compound & space group & functional & result \\
\hline
Al1 Si1 W1 & Fdd2, No. 43 & r2SCAN meta-GGA & density of states at the Fermi energy including spin-orbit interaction 0.42 per eV per atom; atomisation energy per atom including spin-orbit effects 5.49 eV atom⁻¹ \\
Pt1 Y5 & C2/m, No. 12 & r2SCAN meta-GGA & density of states at the Fermi energy including spin-orbit interaction 0.74 per eV per atom; atomisation energy per atom including spin-orbit effects 4.66 eV atom⁻¹ \\
Co4 La1 Sn6 & I$\bar{4}$2m, No. 121 & r2SCAN meta-GGA & density of states at the Fermi energy including spin-orbit interaction 0.47 per eV per atom \\
Ag1 Au1 S4 Ta2 & P$\bar{3}$m1, No. 164 & r2SCAN meta-GGA & density of states at the Fermi energy including spin-orbit interaction 0.13 per eV per atom \\
Al2 Cu2 Hf2 Ni1 Rh1 & P$\bar{4}$m2, No. 115 & r2SCAN meta-GGA & density of states at the Fermi energy including spin-orbit interaction 0.54 per eV per atom; atomisation energy per atom including spin-orbit effects 5.19 eV atom⁻¹ \\
Cu4 Pa1 Pd1 & F$\bar{4}$3m, No. 216 & r2SCAN meta-GGA & density of states at the Fermi energy including spin-orbit interaction 0.60 per eV per atom \\
Si2 Ta2 Ti1 & P4/mbm, No. 127 & r2SCAN meta-GGA & density of states at the Fermi energy including spin-orbit interaction 0.23 per eV per atom; atomisation energy per atom including spin-orbit effects 6.52 eV atom⁻¹ \\
Au1 Pd6 Zn5 & Immm, No. 71 & r2SCAN meta-GGA & density of states at the Fermi energy including spin-orbit interaction 0.21 per eV per atom \\